compound	space group	case	method	remark	result
carbon	#227	pair made of a lattice vacancy and a lattice vacancy (V_C–V_C)	HSE	shallow levels aren't counted	highest stable q 2 e; lowest stable charge state -2 e
c-boron nitride	-	pair made of O substituting for N and a B vacancy (O_N–V_B)	HSE	shallow levels aren't counted	highest stable q 1 e; lowest stable charge state -2 e
monoclinic hafnia	-	pair made of Lu substituting for Hf and Li in an interstitial position (Lu_Hf–Liᵢ)	HSE	shallow levels aren't counted	highest stable q 1 e
baddeleyite (zirconium dioxide)	-	In substituting for Zr (In_Zr)	HSE	the host may rearrange around In_Zr(+1); shallow levels aren't counted	highest stable q 1 e
sinoite (disilicon dinitride oxide)	-	pair made of Al substituting for Si and H in an interstitial position (Al_Si–Hᵢ)	HSE	shallow levels aren't counted	highest stable q 1 e; lowest stable charge state -2 e
4H-silicon carbide	-	pair made of Al substituting for Si and F substituting for C (Al_Si–F_C)	HSE	shallow levels aren't counted	highest stable q 2 e; lowest stable charge state 0 e
HZO	#7	pair made of La substituting for Hf and an O vacancy (La_Hf–V_O), chemically ordered alloy	HSE	shallow levels aren't counted	highest stable q 2 e; lowest stable charge state -3 e